Within r2SCAN shifted to the HSE06 gap, monoclinic Ra2Cu2O3 (#12) is found to have a long-wavelength index of refraction of 1.96, an ε_∞ of 3.82, an index of refraction at 589 nm of 2.02, a Δn (long-wavelength limit) of 0.024, a birefringence at 589 nm of 0.032 and an Abbe coefficient of 19.
Within r2SCAN shifted to the HSE06 gap, tetragonal LiNb3Rh4Bi4 (#121) is found to have a long-wavelength index of refraction of 4.36, an ε_∞ of 19.0, an index of refraction at 589 nm of 6.53, a Δn (long-wavelength limit) of 0.020, a birefringence at 589 nm of 0.411 and a threshold energy for direct absorption of 1 per micrometer of 1.54 eV.
Within r2SCAN shifted to the HSE06 gap, cubic SrLa2O4 (#227) is found to have a long-wavelength index of refraction of 1.87, an ε_∞ of 3.50, an index of refraction at 589 nm of 1.91, an Abbe coefficient of 34, a threshold energy for direct absorption of 1 per micrometer of 5.23 eV and a calculated E_onset − E_g of 0.09 eV.
Within r2SCAN shifted to the HSE06 gap, cerussite (PbCO3) is found to have a long-wavelength index of refraction of 1.96, an ε_∞ of 3.86, an index of refraction at 589 nm of 2.01, a Δn (long-wavelength limit) of 0.234, a birefringence at 589 nm of 0.256 and an Abbe coefficient of 31. In the lab, it shows a refractive index of 2.08 (cerussite, at 589 nm, single listed value) and a size of the birefringence of 0.276 (cerussite, at 589 nm).
rhombohedral NaTlPb2Cl6 (#146) was studied in r2SCAN shifted to the HSE06 gap + spin-orbit coupling, where its long-wavelength index of refraction equals 1.99, its ε_∞ equals 3.97, its index of refraction at 589 nm equals 2.08, its Δn (long-wavelength limit) equals 0.033, its birefringence at 589 nm equals 0.037 and its Abbe coefficient equals 14.
monoclinic CaFeO2I (#12) was studied in r2SCAN+U shifted to the HSE06 gap, where its long-wavelength index of refraction equals 1.98, its ε_∞ equals 3.91, its index of refraction at 589 nm equals 2.06, its Δn (long-wavelength limit) equals 0.113, its birefringence at 589 nm equals 0.127 and its threshold energy for direct absorption of 1 per micrometer equals 3.19 eV.
Within r2SCAN+rVV10 shifted to the HSE06 gap, NH4In(HPO3)2 (P63mc) is found to have a long-wavelength index of refraction of 1.60, an ε_∞ of 2.55, an index of refraction at 589 nm of 1.61, a Δn (long-wavelength limit) of 0.019, a birefringence at 589 nm of 0.019 and an Abbe coefficient of 65.
Within r2SCAN shifted to the HSE06 gap, orthorhombic Mg3MoN3 (#63) is found to have a long-wavelength index of refraction of 4.86, an ε_∞ of 23.7, a Δn (long-wavelength limit) of 3.786, a birefringence at 589 nm of 1.151 and a threshold energy for direct absorption of 1 per micrometer of 0.59 eV.
C6H6BBrO2 (P-1) was studied in r2SCAN+rVV10 shifted to the HSE06 gap, where its long-wavelength index of refraction equals 1.77, its ε_∞ equals 3.15, its index of refraction at 589 nm equals 1.82, its Δn (long-wavelength limit) equals 0.449, its birefringence at 589 nm equals 0.505 and its Abbe coefficient equals 22.
Ca2Fe2O5 (Pbam) was studied in r2SCAN+U shifted to the HSE06 gap, where its long-wavelength index of refraction equals 2.10, its ε_∞ equals 4.40, its index of refraction at 589 nm equals 2.18, its Δn (long-wavelength limit) equals 0.086, its birefringence at 589 nm equals 0.105 and its Abbe coefficient equals 17.
Within r2SCAN+rVV10 shifted to the HSE06 gap, C14H11BrN2O4 (P-1) is found to have a long-wavelength index of refraction of 1.90, an ε_∞ of 3.62, an index of refraction at 589 nm of 2.03, a Δn (long-wavelength limit) of 0.615, a birefringence at 589 nm of 0.770 and a threshold energy for direct absorption of 1 per micrometer of 2.60 eV.
monoclinic C10H12I8N2Te (#15) was studied in r2SCAN+rVV10 shifted to the HSE06 gap, where its long-wavelength index of refraction equals 2.81, its ε_∞ equals 7.89, its index of refraction at 589 nm equals 2.50, its Δn (long-wavelength limit) equals 0.942, its birefringence at 589 nm equals 0.594 and its threshold energy for direct absorption of 1 per micrometer equals 1.54 eV.
monoclinic K3LiRhO4 (#15) was studied in r2SCAN shifted to the HSE06 gap, where its long-wavelength index of refraction equals 1.96, its ε_∞ equals 3.83, its index of refraction at 589 nm equals 2.09, its Δn (long-wavelength limit) equals 0.249, its birefringence at 589 nm equals 0.339 and its Abbe coefficient equals 7.6.
Within r2SCAN+rVV10 shifted to the HSE06 gap, monoclinic K2Sc2PaSe6 (#12) is found to have a long-wavelength index of refraction of 2.29, an ε_∞ of 5.24, an index of refraction at 589 nm of 2.37, a Δn (long-wavelength limit) of 0.236, a birefringence at 589 nm of 0.256 and a threshold energy for direct absorption of 1 per micrometer of 1.85 eV.
monoclinic C7H9Cl2GaN (#12) was studied in r2SCAN+rVV10 shifted to the HSE06 gap, where its long-wavelength index of refraction equals 1.73, its ε_∞ equals 2.98, its index of refraction at 589 nm equals 1.76, its Δn (long-wavelength limit) equals 0.200, its birefringence at 589 nm equals 0.228 and its Abbe coefficient equals 27.
C24H28N4O4 (P-1) was studied in r2SCAN+rVV10 shifted to the HSE06 gap, where its long-wavelength index of refraction equals 1.77, its ε_∞ equals 3.15, its index of refraction at 589 nm equals 1.83, its Δn (long-wavelength limit) equals 0.350, its birefringence at 589 nm equals 0.416 and its Abbe coefficient equals 17.